PET-OMAD-S+D3(BJ) (machine-learned potential) predicts that CsRbAgSbCl6 (F-43m, no. 216) has a cell volume V of 1129 Å³, a number of formula units Z of 4 and a volume per atom of 28.21 Å³.
PBEsol predicts that ScInO3 (R3c) has a conventional cell volume (hexagonal axes) of 363.1 Å³, a number of atoms in the cell of 30 and a volume per atom of 12.10 Å³.
PBE gives ZnSnN2 (R3m, no. 160) a cell volume V (hexagonal axes, Z = 3) of 168.9 Å³.
PBEsol predicts that TiC (P63mc, no. 186) has a unit cell volume of 92.17 Å³ and a number of atoms in the cell of 8.
r²SCAN+U predicts that LiMoO2 (Fd-3m) has a conventional cell volume of 654.1 Å³ and a number of atoms in the cell of 64.
r²SCAN gives LaNiRhSbP (P4/nmm, no. 129) a unit cell volume (10 atoms) of 188.2 Å³.
PBEsol predicts that BSiGeP (P-4, no. 81) has a cell volume V of 253.7 Å³ and a number of formula units Z of 4.
PBEsol predicts that PbMg2Se2Te (P3m1, no. 156) has a unit cell volume of 147.8 Å³ and a number of formula units Z of 1.
optB88-vdW predicts that BiSO (I4/mmm) has a unit cell volume (Z = 4) of 236.5 Å³.
LDA predicts that KAgZnS2 (P2/c, no. 13) has a unit cell volume of 223.4 Å³, a number of formula units Z of 2 and a volume per atom of 22.34 Å³.
PBE predicts that Ga2PAs (C2/m, no. 12) has a volume of the conventional unit cell of 359.8 Å³ and a number of formula units Z of 4.
PET-MAD-S 1.6 (machine-learned potential) gives Mg4As2O9 (P-3c1, no. 165) a unit cell volume (30 atoms) of 293.1 Å³ and a volume per atom of 9.769 Å³.
r²SCAN+rVV10 gives Tl3Y2ScS6 (C2/m, no. 12) a unit cell volume of 595.0 Å³ and a number of atoms in the cell of 24.
r²SCAN gives CsNaBi (I4/mmm) a conventional cell volume of 533.3 Å³ and a number of atoms in the cell of 12.
PBEsol predicts that theta-Ni2Si (P63/mmc, no. 194) has a unit cell volume of 63.72 Å³ and a number of formula units Z of 2.
r²SCAN gives Ca2LaYAg2Te6 (C2/m, no. 12) a cell volume of 745.2 Å³ and a number of atoms in the cell of 24.